Computed values

At the r²SCAN+rVV10 with HSE06 band edges level, a WSeTe/BiI3 van der Waals heterostructure (remark: unreliable, as it has next to no gap) shows a CBO (WSeTe − BiI3) of 1.46 eV.
At the r²SCAN+rVV10 with HSE06 band edges level, MoTe2 on MgAl2S4 shows a CBO (MoTe2 − MgAl2S4) of -0.733 eV.
At the r²SCAN+rVV10 with HSE06 band edges level, an In2Se3-oct/PdS2 van der Waals heterostructure shows a CBO (In2Se3-oct − PdS2) of -1.328 eV.
At the r²SCAN+rVV10 with HSE06 band edges level, WTe2 on MoSSe shows a CBO (WTe2 − MoSSe) of 0.0531 eV.
According to r²SCAN+rVV10 with HSE06 band edges, a LaOI/ZrSe3 van der Waals heterostructure has a CBO (LaOI − ZrSe3) of 2.08 eV.
At the r²SCAN+rVV10 with HSE06 band edges level, a CaFI/GeH van der Waals heterostructure shows a CBO (CaFI − GeH) of 1.41 eV.